Re2SCl8 (C2/m)
functional: r2SCAN+rVV10 shifted to the HSE06 gap
calculated onset above band gap: 0.27 eV
onset of direct absorption at 10 per μm: 1.24 eV
direct absorption at 589 nm: 0.22 per μm
efficiency of an ideal solar cell 0.5 μm thick by direct absorption: 16.0 %

Zn2V4O9 (P-1)
functional: r2SCAN+U shifted to the HSE06 gap
calculated onset above band gap: 0.02 eV
direct absorption at 589 nm: 21 per μm
efficiency of an ideal solar cell 0.5 μm thick by direct absorption: 22.4 %

ZrSe2 (R-3m)
functional: r2SCAN+rVV10 shifted to the HSE06 gap
calculated onset above band gap: 0.94 eV
onset of direct absorption at 10 per μm: 1.98 eV
direct absorption at 589 nm: 13 per μm
efficiency of an ideal solar cell 0.5 μm thick by direct absorption: 10.0 %

Ca2ZnMnO5 (Cmc21)
functional: r2SCAN+U shifted to the HSE06 gap
calculated onset above band gap: 0.77 eV
onset of direct absorption at 10 per μm: 3.55 eV
direct absorption at 589 nm: 0.00 per μm
efficiency of an ideal solar cell 0.5 μm thick by direct absorption: 3.7 %